Simulation summary

According to r2SCAN, Sc6Pt5In [Cmmm] has a reflectivity for light of wavelength 450 nm of 26 %, a reflectivity for light of wavelength 550 nm of 40 %, a reflectivity for light of wavelength 633 nm of 53 % and a reflectivity for light of wavelength 650 nm of 56 %.

According to r2SCAN, CuGe4La2Pd3 [P-4m2, tetragonal] has a B0 of 113 GPa.

At the r2SCAN level, As2Fe3Ti2 [R3m, rhombohedral] shows a frequency of the most intense IR-active phonon of 273 cm^-1, an IIR of the strongest band of 2799 km/mol, a total IR intensity of 10534 km/mol and a highest infrared-active longitudinal optical mode frequency of 389 cm^-1.

At the r2SCAN+rVV10 level, C9H15N9OZn [Cc, monoclinic] shows a VB1–VB2 splitting of 0.00 eV.

According to r2SCAN, La2MgZn3Ga4 [P-4m2] has a reflectivity for light of wavelength 450 nm of 57 %, a reflectivity for light of wavelength 550 nm of 56 %, a reflectivity for light of wavelength 633 nm of 59 % and a reflectivity for light of wavelength 650 nm of 59 %.

At the r2SCAN level, Ca2Au7Zn2 [C2/m] shows a maximum ρλ over the transport axes of 29.5 ×10⁻¹⁶ Ω m².

At the r2SCAN level, BLi3O8P2 [P-1, triclinic] (evaluated at temperature T = 600 K) shows an a-axis phonon thermal conductivity κph of 2.1 W/m·K, a lattice thermal conductivity along [010] of 2.1 W/m·K and a LTC along the c-axis of 2.2 W/m·K.

According to r2SCAN+rVV10, Hf-Ti-Te-O glass (cation ratio Hf:Ti:Te = 18:7:75) (remark: a learned potential made the glass) has a mass density (ρ) of 5.89 g cm⁻³.